{"compound": "(11-20)-oriented rhombohedral CaTiO3 surface", "space_group": "R3c, #161", "method": "r2SCAN", "surface ionization potential (IP) [eV]": 6.53}
{"compound": "(100)-oriented orthorhombic Hg2ZnS3 surface", "space_group": "Cmc21, #36", "system": "top layer HgS, then ZnS, from the bulk band edges", "method": "HSE06", "surface ionization potential (IP) [eV]": 6.26}
{"compound": "(01-11)-oriented trigonal BaMg2N2 surface", "space_group": "P-3m1, #164", "method": "r2SCAN", "surface ionization potential (IP) [eV]": 2.54}
{"compound": "(010)-oriented betaII-Li2MnSiO4 surface", "system": "top layer Li2O2, then MnSiO, from the bulk band edges", "method": "HSE06", "surface ionization potential (IP) [eV]": 5.97}
{"compound": "BaZn2O3", "space_group": "Cmc21", "system": "(010) surface", "method": "r2SCAN", "surface ionization potential (IP) [eV]": 4.76}
{"compound": "Ga2SiTe", "space_group": "I-42d", "system": "(110) surface", "method": "r2SCAN+rVV10", "surface ionization potential (IP) [eV]": 4.97}
{"compound": "(11-26)-oriented rhombohedral MgTi2(PO4)3 surface", "space_group": "R-3c, #167", "system": "top layer O (out of 4 O), then 2 O, O (out of P2O), 2 Ti, PO3, half a layer of Mg, 2 P (out of P2O), 3 O (out of 4 O) and O, from the bulk band edges", "method": "r2SCAN", "surface ionization potential (IP) [eV]": 4.90}
{"compound": "Mn3SiO4F2", "space_group": "Pnma", "system": "(010) surface, ending in Mn over F, from the bulk band edges", "method": "HSE06", "surface ionization potential (IP) [eV]": 5.81}
{"compound": "(20-1)-oriented monoclinic NiCr2S4 surface", "space_group": "C2/m, #12", "system": "top layer S, then Cr, from the bulk band edges", "method": "r2SCAN", "surface ionization potential (IP) [eV]": 5.66}
{"compound": "ZrGeO4", "space_group": "I41/a", "system": "(110) surface, ending in O over O and ZrGe, from the bulk band edges", "method": "HSE06", "surface ionization potential (IP) [eV]": 8.63}
{"compound": "(001)-oriented monoclinic AgInGa4Te8 surface", "space_group": "C2, #5", "system": "top layer half a layer of Te, then Te and AgGa, from the bulk band edges", "method": "HSE06", "surface ionization potential (IP) [eV]": 6.00}
{"compound": "(100)-oriented orthorhombic Al4SnO7 surface", "space_group": "Pmn21, #31", "system": "top layer SnO, then AlO, from the bulk band edges", "method": "HSE06", "surface ionization potential (IP) [eV]": 6.53}